VCu3Cs2F12 (C2/m, no. 12) by r2SCAN+U → V magnetic moment -0.81 μ_B
Co2LaSi (P63/mmc, no. 194) by r2SCAN → La magnetic moment -0.10 μ_B, Co magnetic moment 1.59 μ_B